Sr₄GaRuO₈ (strontium gallium ruthenium oxide) in Cmmm, #65 by r²SCAN → hole effective mass along the c axis 3.7 m_0, hole effective mass along the a axis 4.1 m_0, mh* (∥ b) 7.3 m_0